Simulation summary

half-Heusler ScPtSb | r2SCAN+rVV10, harmonic | vibrational entropy at 298 K by r2SCAN: 102.6 J/(mol K) | lowest phonon among the waves that double the cell (negative if imaginary) by r2SCAN: 75 cm⁻¹ | highest phonon at Γ without the LO shift by r2SCAN: 233 cm⁻¹ | mean phonon frequency by r2SCAN: 162 cm⁻¹ | zero-point energy by r2SCAN: 30.2 meV per atom | ratio of the lowest phonon gap's upper edge to its lower (1 if there is no gap) by r2SCAN: 1.33
hexagonal YTe (P-6m2) | PBEsol | entropy at 298.15 K: 82.70 J/(mol K)
hexagonal GdReH9 (P-6m2), element: H | r2SCAN, harmonic | ratio of the lowest phonon gap's upper edge to its lower (1 if there is no gap) by r2SCAN: 1.53 | zero-point energy by r2SCAN: 174.8 meV per atom | vibrational entropy at 298 K by r2SCAN: 124 J/(mol K) | mean frequency of H's vibrations by r2SCAN: 1126 cm⁻¹ | mean force constant of H by r2SCAN: 92 N/m | root-mean-square displacement of H along one axis at 0 K by r2SCAN: 0.1416 Å
defect chalcopyrite HgAl2Te4 | PBEsol | lowest optical phonon at the zone centre (negative if imaginary): 41.98 cm⁻¹ | mean linear thermal expansion coefficient at 300 K: 9.450 10⁻⁶/K | mean Grüneisen parameter at 300 K: 0.696 | heat capacity at constant pressure at 300 K: 165.90 J/(mol K) | entropy at 298.15 K: 293.79 J/(mol K)
MgIr2 (P63/mmc) | PBEsol, quasi-harmonic to first order, at constant pressure, with the electrons' part, if any | heat capacity at constant pressure at 300 K by PBEsol: 73.5 J/(mol K)
SnPb3Te4 (Pm-3m) | PBEsol | heat capacity at constant pressure at 300 K: 206.56 J/(mol K) | entropy at 298.15 K: 430.96 J/(mol K)
D019 Ti3Ga (P63/mmc) | PET-OMAD-S (machine-learned potential) | mean linear thermal expansion coefficient at 300 K: 0.939 10⁻⁶/K | thermal expansion coefficient across the c axis at 300 K: 2.596 10⁻⁶/K | thermal expansion coefficient along the c axis at 300 K: -2.374 10⁻⁶/K | mean Grüneisen parameter at 300 K: 0.152 | heat capacity at constant pressure at 300 K: 92.60 J/(mol K) | entropy at 298.15 K: 115.52 J/(mol K)
ScAlN2 (P4/mmm) | PET-OMAD-S (machine-learned potential) | lowest optical phonon at the zone centre (negative if imaginary): 191.3 cm⁻¹ | mean linear thermal expansion coefficient at 300 K: 13.78 10⁻⁶/K | thermal expansion coefficient across the c axis at 300 K: 12.11 10⁻⁶/K | thermal expansion coefficient along the c axis at 300 K: 17.10 10⁻⁶/K | mean Grüneisen parameter at 300 K: 2.744 | heat capacity at constant pressure at 300 K: 76.76 J/(mol K)
orthorhombic Rb2AuSb (Cmcm), temperature: 300 | self-consistent phonons (a learned potential corrected by r2SCAN+rVV10, on DFT's structure as the potential relaxed it when warm) | lowest static frequency in the superlattice at 300 K by SCPH in a potential corrected to r2SCAN: 12 cm⁻¹ | static frequency of the softest mode that doubles the cell at 300 K by SCPH in a potential corrected to r2SCAN: 21 cm⁻¹ | static frequency of the lowest optical mode at Γ at 300 K by SCPH in a potential corrected to r2SCAN: 32 cm⁻¹ | anharmonicity σ at 300 K by SCPH in a potential corrected to r2SCAN+rVV10: 0.28 | vibrational free energy at 300 K by SCPH in a potential corrected to r2SCAN: -90.4 meV per atom | vibrational entropy at 300 K by SCPH in a potential corrected to r2SCAN: 216.4 J/(mol K)
zinc-blende GaAs | PET-OMAD-S (machine-learned potential) | mean linear thermal expansion coefficient at 300 K: 6.404 10⁻⁶/K | mean Grüneisen parameter at 300 K: 0.716 | heat capacity at constant pressure at 300 K: 46.88 J/(mol K) | entropy at 298.15 K: 67.52 J/(mol K) [experiment: linear thermal expansion coefficient 6 10⁻⁶/K (298 K), Grüneisen parameter 0.72 (298 K), heat capacity 50.6 J/(mol K) (zincblende, 300 K), standard entropy 64.2 J/(mol K) (298 K)]
monoclinic AlBN2 (Cm) | PET-OMAD-S (machine-learned potential) | mean linear thermal expansion coefficient at 300 K: 3.601 10⁻⁶/K | mean Grüneisen parameter at 300 K: 1.032 | heat capacity at constant pressure at 300 K: 52.36 J/(mol K) | entropy at 298.15 K: 31.212 J/(mol K)
TiSiC2 (P3m1) | PET-OMAD-S (machine-learned potential) | lowest optical phonon at the zone centre (negative if imaginary): 193.2 cm⁻¹ | mean linear thermal expansion coefficient at 300 K: 2.403 10⁻⁶/K | mean Grüneisen parameter at 300 K: 0.552 | heat capacity at constant pressure at 300 K: 65.20 J/(mol K) | entropy at 298.15 K: 52.60 J/(mol K)
orthorhombic NiSi2P3 (Imm2) | a learned potential, quasi-harmonic to first order, at constant pressure, on a structure that the potential relaxed and DFT didn't | heat capacity at constant pressure at 300 K by a learned potential: 121.2 J/(mol K)
CsSrPd3Sb3 (C2/m) | a learned potential, quasi-harmonic to first order, at constant pressure, on a structure that the potential relaxed and DFT didn't | heat capacity at constant pressure at 300 K by a learned potential: 197.6 J/(mol K)
cubic Sc3PbC (Pm-3m) | PET-OMAD-S (machine-learned potential) | lowest optical phonon at the zone centre (negative if imaginary): 125.6 cm⁻¹ | mean linear thermal expansion coefficient at 300 K: 9.323 10⁻⁶/K | mean Grüneisen parameter at 300 K: 1.380 | heat capacity at constant pressure at 300 K: 109.95 J/(mol K) | entropy at 298.15 K: 136.35 J/(mol K)
rock-salt MgS (Fm-3m) | r2SCAN+rVV10, harmonic | ratio of the lowest phonon gap's upper edge to its lower (1 if there is no gap) by r2SCAN: 1 | zero-point energy by r2SCAN: 43.0 meV per atom | vibrational entropy at 298 K by r2SCAN: 49.4 J/(mol K) [experiment: standard entropy 50.33 J/(mol K) (298.15 K)]